First-principles data

r²SCAN+rVV10 gives Na3Tl3ZnBr8 [R-3m] a zz component of the Zn electric-field-gradient tensor in its principal axis system of 0.139 ×10²¹ V/m², an EFG asymmetry parameter η at the Zn site of 0.00, a modulus of the zinc nuclear quadrupole coupling e²Qq/h of 0.409 MHz and a highest nuclear quadrupole resonance frequency of zinc of 0.123 MHz.

r2SCAN gives AlBaF₅ [P2₁2₁2₁, orthorhombic] a zz component of the Ba electric-field-gradient tensor in its principal axis system of -4.14 ×10²¹ V/m², an EFG asymmetry parameter η at the Ba site of 0.65, a modulus of the barium nuclear quadrupole coupling e²Qq/h of 23.6 MHz, a highest nuclear quadrupole resonance frequency of barium of 12.6 MHz, a zz component of the Al electric-field-gradient tensor in its principal axis system of -1.46 ×10²¹ V/m² and an EFG asymmetry parameter η at the Al site of 0.13.

r²SCAN+rVV10 gives C₇H₇ClN₂S [P1̄, triclinic] a zz component of the S electric-field-gradient tensor in its principal axis system of 21.4 ×10²¹ V/m², an EFG asymmetry parameter η at the S site of 0.42, a modulus of the sulfur nuclear quadrupole coupling e²Qq/h of 36.0 MHz, a highest nuclear quadrupole resonance frequency of sulfur of 18.5 MHz, a zz component of the Cl electric-field-gradient tensor in its principal axis system of 34.6 ×10²¹ V/m² and an EFG asymmetry parameter η at the Cl site of 0.10.

r2SCAN predicts that Al₅AgLa₂ [Cmcm, orthorhombic] has a zz component of the Ag electric-field-gradient tensor in its principal axis system of 6.97 ×10²¹ V/m² and an EFG asymmetry parameter η at the Ag site of 0.21.

r2SCAN predicts that skutterudite Pt₄BaGe₁₂ has a zz component of the Ba electric-field-gradient tensor in its principal axis system of 0.00 ×10²¹ V/m², a zz component of the Ge electric-field-gradient tensor in its principal axis system of 6.62 ×10²¹ V/m², an EFG asymmetry parameter η at the Ge site of 0.22, a modulus of the germanium nuclear quadrupole coupling e²Qq/h of 31.4 MHz and a highest nuclear quadrupole resonance frequency of germanium of 5.21 MHz.

r²SCAN+rVV10 gives C₂H₁₂F₆N₂Si [C2/c, monoclinic] a zz component of the N electric-field-gradient tensor in its principal axis system of 2.08 ×10²¹ V/m², an EFG asymmetry parameter η at the N site of 0.16, a modulus of the nitrogen nuclear quadrupole coupling e²Qq/h of 1.03 MHz, a highest nuclear quadrupole resonance frequency of nitrogen of 0.811 MHz, a zz component of the Si electric-field-gradient tensor in its principal axis system of 0.60 ×10²¹ V/m² and an EFG asymmetry parameter η at the Si site of 0.65.

r²SCAN+rVV10 predicts that K₂SiCl₆ [Fm3̄m, cubic] has a zz component of the K electric-field-gradient tensor in its principal axis system of 0.00 ×10²¹ V/m², a zz component of the Si electric-field-gradient tensor in its principal axis system of 0.00 ×10²¹ V/m², a zz component of the Cl electric-field-gradient tensor in its principal axis system of 18.0 ×10²¹ V/m², an EFG asymmetry parameter η at the Cl site of 0.00, a modulus of the chlorine nuclear quadrupole coupling e²Qq/h of 35.6 MHz and a highest nuclear quadrupole resonance frequency of chlorine of 17.8 MHz.

r2SCAN gives MnTlTeO₆ [P312, trigonal] a zz component of the Tl electric-field-gradient tensor in its principal axis system of -8.04 ×10²¹ V/m², an EFG asymmetry parameter η at the Tl site of 0.02, a zz component of the Mn electric-field-gradient tensor in its principal axis system of 1.09 ×10²¹ V/m², an EFG asymmetry parameter η at the Mn site of 0.01, a modulus of the manganese nuclear quadrupole coupling e²Qq/h of 8.73 MHz and a highest nuclear quadrupole resonance frequency of manganese of 2.62 MHz.

r2SCAN gives Ni₆Gd₃Si₂ [Im3̄m, cubic] a zz component of the Gd electric-field-gradient tensor in its principal axis system of 16.3 ×10²¹ V/m², an EFG asymmetry parameter η at the Gd site of 0.01, a modulus of the gadolinium nuclear quadrupole coupling e²Qq/h of 502 MHz, a highest nuclear quadrupole resonance frequency of gadolinium of 251 MHz, a zz component of the Ni electric-field-gradient tensor in its principal axis system of 1.77 ×10²¹ V/m² and an EFG asymmetry parameter η at the Ni site of 0.23.

r²SCAN+rVV10 gives Fe(C₃H₆O)₂(SCN)₂ [P1̄, triclinic] a zz component of the O electric-field-gradient tensor in its principal axis system of -16.6 ×10²¹ V/m², an EFG asymmetry parameter η at the O site of 0.06, a modulus of the oxygen nuclear quadrupole coupling e²Qq/h of 10.3 MHz, a highest nuclear quadrupole resonance frequency of oxygen of 3.08 MHz, a zz component of the S electric-field-gradient tensor in its principal axis system of 21.0 ×10²¹ V/m² and an EFG asymmetry parameter η at the S site of 0.12.

r2SCAN gives Al₅In₃O₁₂ [Ia3̄d, cubic] a zz component of the In electric-field-gradient tensor in its principal axis system of -7.01 ×10²¹ V/m², an EFG asymmetry parameter η at the In site of 0.79, a modulus of the indium nuclear quadrupole coupling e²Qq/h of 131 MHz, a highest nuclear quadrupole resonance frequency of indium of 20.6 MHz, a zz component of the O electric-field-gradient tensor in its principal axis system of 0.51 ×10²¹ V/m² and an EFG asymmetry parameter η at the O site of 0.85.

r²SCAN+rVV10 predicts that BaLaAgTeSe2 [Cmcm] has a zz component of the Se electric-field-gradient tensor in its principal axis system of 12.4 ×10²¹ V/m² and an EFG asymmetry parameter η at the Se site of 0.12.